First-principles data

We ran r²SCAN on TmFe2B2 in I4/mmm and found that its elastic constant C$_{11}$ is 284 GPa, its elastic constant C$_{12}$ is 228 GPa, its elastic constant C$_{13}$ is 102 GPa, its elastic constant C$_{33}$ is 268 GPa, its elastic constant C$_{44}$ is 145 GPa and its elastic constant C$_{66}$ is 201 GPa.

We ran r2SCAN+rVV10 on FeIn$_2$Te$_3$Se in P1 and found that its elastic constant C$_{44}$ is 22.4 GPa, its elastic constant C$_{55}$ is 21.5 GPa, its elastic constant C$_{66}$ is 24.7 GPa, its elastic constant C$_{14}$ is 0.1 GPa, its elastic constant C$_{15}$ is 2.5 GPa and its elastic constant C$_{16}$ is -1.9 GPa.

We ran r²SCAN on WMo$_3$ in C2/m and found that its elastic constant C$_{46}$ is -0.2 GPa.

When MgV$_6$O$_5$F$_{19}$ in P1 is calculated with r2SCAN+U+rVV10, the elastic constant C$_{11}$ is 83.3 GPa, the elastic constant C$_{12}$ is 20.8 GPa, the elastic constant C$_{13}$ is 26.7 GPa, the elastic constant C$_{22}$ is 91.7 GPa, the elastic constant C$_{23}$ is 28.4 GPa and the elastic constant C$_{33}$ is 33.9 GPa.

When Rh2As in Fm-3m is calculated with r²SCAN, the elastic constant C$_{11}$ is 381 GPa, the elastic constant C$_{12}$ is 126 GPa and the elastic constant C$_{44}$ is 57.7 GPa.

We ran r2SCAN+rVV10 on BaSrGeS4 in P21/m and found that its elastic constant C$_{46}$ is -3.7 GPa.

We ran r²SCAN on TiTa$_4$Nb$_3$ in Pmmm and found that its elastic constant C$_{11}$ is 244 GPa, its elastic constant C$_{12}$ is 145 GPa, its elastic constant C$_{13}$ is 142 GPa, its elastic constant C$_{22}$ is 231 GPa, its elastic constant C$_{23}$ is 149 GPa and its elastic constant C$_{33}$ is 236 GPa.

When VAlB4 in P6/mmm is calculated with r²SCAN, the elastic constant C$_{11}$ is 631 GPa, the elastic constant C$_{12}$ is 87.9 GPa, the elastic constant C$_{13}$ is 38.9 GPa, the elastic constant C$_{33}$ is 446 GPa and the elastic constant C$_{44}$ is 108 GPa.